DFT results

At the r2SCAN+D4 level, C$_{10}$H$_{2}$F$_{4}$O$_{2}$S in No. 2 shows a cell volume (38 atoms) of 441.7 Å³ and a volume per atom of 11.62 Å³. At the r²SCAN level, NaAgCaF4 in Imma shows a volume of the conventional unit cell (Z = 4) of 443.8 Å³. At the r²SCAN level, Ge$_{3}$Si in No. 51 shows a unit cell volume of 176.3 Å³, a number of formula units Z of 2 and a volume per atom of 22.04 Å³. At the WC level, HgZn$_{2}$S$_{2}$Te in No. 156 shows a conventional cell volume (Z = 2) of 292.2 Å³ and a volume per atom of 24.35 Å³. At the r2SCAN+D4 level, AsI$_{3}$ in No. 2 shows a unit cell volume of 323.0 Å³ and a number of atoms in the cell of 8. At the HSE06 level, BaAl$_{2}$S$_{4}$ in No. 97 shows a unit-cell volume of 360.9 Å³ and a number of formula units Z of 2. According to PBE+D3(BJ), Cd3ZnSe4 in P-43m has a unit-cell volume of 214.8 Å³ and a number of atoms in the cell of 8. According to r²SCAN, In2Al2NSb3 in Pmm2 has a cell volume (8 atoms) of 206.6 Å³. At the GGA-PBE level, MnCoPd$_{2}$ in No. 47 shows a unit-cell volume (Z = 1) of 55.79 Å³. According to GGA-PBEsol, BeCuSb in No. 166 has a unit cell volume (hexagonal axes) of 290.2 Å³ and a number of formula units Z of 6. According to MACE-MPA-0 (machine-learned potential), In$_{2}$WO$_{6}$ in No. 121 has a volume of the unit cell (Z = 2) of 244.8 Å³ and a volume per atom of 13.60 Å³. According to GGA-PBE, HfN in No. 187 has a conventional cell volume (2 atoms) of 23.92 Å³.